Computed values

LuSbO4 (P2/c) by r2SCAN meta-GGA → unit cell volume (12 atoms) 149.2 Å³, volume per atom 12.43 Å³
InMo3 (Pm-3n) by N12 → unit cell volume (8 atoms) 130.4 Å³
Ni2CeGe2 (I4/mmm) by AM05 → unit cell volume 159.8 Å³, number of formula units Z 2, volume per atom 15.98 Å³
Pd2NaO3 (R-3m) by MACE-MPA-0 (machine-learned potential) → unit cell volume (hexagonal axes) 547.5 Å³, number of formula units Z 6